Calculated properties

Formula; Symmetry; Theory; μ_0M [T]
europium(II) tetraborate (EuB4O7); Pmn2_1; r²SCAN; 0.81
PuNb2O8; C2/m; r²SCAN; 0.17